Simulation summary

Formula  Symmetry  Functional  Remark  Result
Cu4Se3  R-3m  optB86b-vdW  -  magnetic moment 0.00 μB per formula unit
CoAl2Si  I4/mmm  r²SCAN  the magnetic order is undecided  total magnetic moment 0.00 μB/formula unit
Ra2Y2O5  Pbam  r²SCAN  -  magnetic moment per formula unit 0.00 μB
VSnO4  Cmmm  r²SCAN+rVV10  -  net magnetic moment 1.00 μB per formula unit